Computed values

Compound, Symmetry, System, Method, Result
ZrSc3Cs3S8, #166, -, r2SCAN+rVV10, effective mass of electrons in the (001) plane 0.60 m0; electron effective mass along [001] 0.79 m0
GaIn3N2As2, #35, -, DFT-r2SCAN, lowest zone-centre optic mode frequency (negative when imaginary) 70.46 cm⁻¹
Mn2SrBa4O9, #150, -, r2SCAN+U, m* of holes parallel to the (001) plane 20 m0; hole effective mass along the c axis 3.6 m0
Bi2Mg2Ca(0001) surface, #164, terminated by half a layer of Ca over Bi, r2SCAN+rVV10, Δz of surface Ca (positive away from the slab center) -0.63 angstrom